Within r2SCAN+U, triclinic FO$_{4}$SV (P$\bar{1}$) is found to have a hole mass (at 9° from [1−11]) of 2.2 m_e, a hole mass (at 31° from [110]) of 3.1 m_e and a hole mass (at 11° from [1−1−1]) of 10 m_e.

N-type carriers in rhombohedral B$_{12}$BrCs$_{3}$H$_{12}$ (R$\bar{3}$m) was studied in HSE06 + SOC, where its Seebeck coefficient at 600 K (doping 1e+18 per cm³) equals -470 μV/K, its Seebeck coefficient at 600 K (doping 1e+19 per cm³) equals -276 μV/K and its Seebeck coefficient at 600 K (doping 1e+20 per cm³) equals -112 μV/K.

Within r2SCAN, crystalline Rh3Ru on amorphous ZrO2 with 4.5 O/nm² between them (remark: a learned potential made the glass) is found to have a work function of the parted electrode of 5.920 eV and a unrelaxed work of separation of 1.696 J/m².

monoclinic Co$_{2}$In$_{5}$Ti$_{4}$ (P2/m) was studied in r2SCAN, where its electrons per atom (filled shells, Ti 3d) equals 2.9, its band centre from the Fermi level (filled shells, Ti 3d) equals -1.85 eV, its electrons per atom (filled shells, Co 3d) equals 7.8, its band centre from the Fermi level (filled shells, Co 3d) equals -2.40 eV, its electrons per atom (filled shells, In 5s) equals 1.1 and its band centre from the Fermi level (filled shells, In 5s) equals -6.08 eV.

Within r2SCAN, hexagonal CHfSeZr (P$\bar{6}$m2) is found to have a width of hyperbolic range of 0.00 eV and a mean interband ε2 from 800 to 2500 nm of 30.

Within r2SCAN, the (11-3) surface of Mn2Fe3 (C2/c) is found to have a surface energy of 1.85 J/m2.

Within r2SCAN, hexagonal Ca$_{4}$CuP$_{3}$ (P6$_{3}$/mmc) is found to have a gap slope with pressure of -21.5 meV/GPa, a computed gap slope with log volume of 1.09 eV, a computed least direct gap slope with log volume of -4.01 eV and a hydrostatic bulk modulus of 50.8 GPa.

Within EAM (force field), hexagonal CoFePt (P6$_{3}$/mmc) is found to have a lowest optical phonon at the zone centre (negative if imaginary) of -155.1 cm⁻¹.